{"formula": "Mg2SnGeAs4", "sg": "I-4, No. 82", "xc": "PET-OMAD-S (machine-learned potential)", "coefficient of linear expansion at 300 K averaged over the three principal axes [ppm/K]": 4.893, "Grüneisen parameter at 300 K": 0.513, "C_p(300 K) [J/(mol K)]": 186.40, "entropy at 298.15 K [J/(mol K)]": 279.60}
{"formula": "calcium cyanamide (CaCN2)", "sg": "R-3m, No. 166", "xc": "DFT (PBEsol)", "remark": "doubtful: it relaxed to a cell whose proportions differ from the given one's by over 8%", "coefficient of linear expansion at 300 K averaged over the three principal axes [ppm/K]": 9.309, "Grüneisen parameter at 300 K": 0.976, "C_p(300 K) [J/(mol K)]": 68.92, "entropy at 298.15 K [J/(mol K)]": 70.96, "experimental value": "heat capacity = 83.2 J/(mol K) (F5_1, 298 K), standard entropy = 81.6 J/(mol K) (F5_1, 298 K)"}